Simulation summary

AlN (aluminum nitride), Sc dopant on an Al site (Sc_Al), at the defect's most favorable μ limit by r²SCAN with HSE06 band edges => formation energy at the VBM for charge state +1 1.19 eV, formation energy at the VBM for charge state 0 1.33 eV, formation energy at the VBM for charge state -1 7.09 eV
Ta3V2Ga3 [P63/mcm] by DFT (r2SCAN) => Fermi-level density of states 0.45 per eV per atom
YNi5B2 [#71] by DFT (r2SCAN) => electric field gradient Vzz at Y 2.20 ×10²¹ V/m², electric field gradient asymmetry η at the yttrium nucleus 0.12, electric field gradient Vzz at B 0.47 ×10²¹ V/m², electric field gradient asymmetry η at the boron nucleus 0.04, unsigned quadrupole coupling constant (QCC) of B 0.462 MHz, frequency of the uppermost B NQR line 0.231 MHz
ScCu5Al2 [#123] by DFT (r2SCAN) => average Bader volume of Sc 10.1 Å³, average Bader volume of Cu 15.5 Å³, average Bader volume of Al 10.3 Å³
Cu2FeIrO4 [P-3m1] by r²SCAN+U => electric field gradient Vzz at Cu -7.86 ×10²¹ V/m², electric field gradient asymmetry η at the copper nucleus 0.01, unsigned quadrupole coupling constant (QCC) of Cu 41.8 MHz, frequency of the uppermost Cu NQR line 20.9 MHz, electric field gradient Vzz at Fe 4.46 ×10²¹ V/m², electric field gradient asymmetry η at the iron nucleus 0.00
V2(PO4)3 [#2] by r²SCAN+U => gravimetric heat capacity at constant volume (298 K) 0.698 J/(g K)
BaBe2(AsO4)2 [#164] by DFT (r2SCAN) => electric field gradient Vzz at Ba 9.38 ×10²¹ V/m², electric field gradient asymmetry η at the barium nucleus 0.00, unsigned quadrupole coupling constant (QCC) of Ba 53.5 MHz, frequency of the uppermost Ba NQR line 26.8 MHz, electric field gradient Vzz at Be 0.076 ×10²¹ V/m², electric field gradient asymmetry η at the beryllium nucleus 0.00
ScCrFe [C2/m] by DFT (r2SCAN) => electric field gradient Vzz at Sc -0.96 ×10²¹ V/m², electric field gradient asymmetry η at the scandium nucleus 0.56, unsigned quadrupole coupling constant (QCC) of Sc 5.12 MHz, frequency of the uppermost Sc NQR line 1.06 MHz, electric field gradient Vzz at Fe 5.49 ×10²¹ V/m², electric field gradient asymmetry η at the iron nucleus 0.86